With DFT-HSE06, we obtain for La₆IrTe₂ (space group P6̄2m) a conventional cell volume of 276.4 Å³ and a number of atoms in the cell of 9.

Calculations on SnSi5 (space group P-3m1) with SCAN yield a conventional cell volume of 262.3 Å³ and a number of atoms in the cell of 12.

Calculations on WPtCuZn (space group F4̄3m) with PET-OMAD-S (machine-learned potential) yield a conventional cell volume of 224.8 Å³ and a number of formula units Z of 4.

Calculations on Bi₃AlO₆ (space group R3) with DFT-PBEsol yield a conventional cell volume (hexagonal axes) of 419.5 Å³ and a number of atoms in the cell of 30.

With r2SCAN+rVV10, we obtain for WMoOBr₃Cl₄ (space group P1) a conventional cell volume (Z = 2) of 564.8 Å³.

Calculations on Gd5As2O10Br (space group C2/m) with DFT-r2SCAN yield a conventional cell volume (36 atoms) of 545.8 Å³.

Calculations on CdHgSeTe (space group P6̄m2) with rVV10 yield a conventional cell volume of 275.7 Å³, a number of formula units Z of 2 and a volume per atom of 34.46 Å³.

Calculations on CuCd₂(PO₄)₂ (space group P1̄) with r2SCAN+U yield a conventional cell volume (Z = 1) of 164.3 Å³ and a volume per atom of 12.64 Å³.

Calculations on TiNb₇N₈ (space group P2/m) with DFT-PBEsol yield a conventional cell volume (Z = 1) of 165.6 Å³.

With DFT-HSE06, we obtain for Bi₂CoMnO₆ (space group R3) a conventional cell volume (hexagonal axes, 30 atoms) of 360.6 Å³ and a volume per atom of 12.02 Å³.

With SevenNet-l3i5 (machine-learned potential), we obtain for Ga2S2Te (space group I41md) a conventional cell volume (Z = 4) of 543.2 Å³.

With DFT-HSE06, we obtain for Fe₂PtPd (space group P4/mmm) a conventional cell volume of 56.57 Å³ and a number of atoms in the cell of 4.

Calculations on SnSiAs₂ (space group I4̄2d) with DFT-HSE06 yield a conventional cell volume of 383.8 Å³ and a number of formula units Z of 4.

Calculations on Cd₂Co₃O₈ (space group C2/m) with DFT-r2SCAN yield a conventional cell volume (26 atoms) of 280.3 Å³.

With DFT-r2SCAN, we obtain for La₅Ir₂Sn (space group I4/mcm) a conventional cell volume of 939.2 Å³, a number of atoms in the cell of 32 and a volume per atom of 29.35 Å³.

With HSEsol, we obtain for Mg15AlTe8Se8 (space group Cm) a conventional cell volume of 3738 Å³ and a number of formula units Z of 4.